First-principles data

At the r²SCAN+rVV10 level, Fm-3m PtSn2(111) on I-42d MgSiAs2(100) (remark: this method failed a lab check: work of separation) shows an interface separation energy of 1.15 J/m². According to r2SCAN, Mg2IrAu [P4/mmm] has a G-modulus of 61.8 GPa, a modulus of elasticity of 159 GPa, a transverse contraction ratio of 0.29, a D_calc of 11.5 g/cm³, a bulk modulus −V(∂P/∂V) of 124 GPa and a universal anisotropy index A^U of 0.85.